Al3Ca2Pd4Zn3 (P6/mmm) by r²SCAN+rVV10 => field gradient Vzz at Ca 3.66 10²¹ V/m², asymmetry η of the gradient at Ca 0.00, frequency of ⁴³Ca's highest NQR line 0.77 MHz, quadrupole coupling of ⁴³Ca 3.61 MHz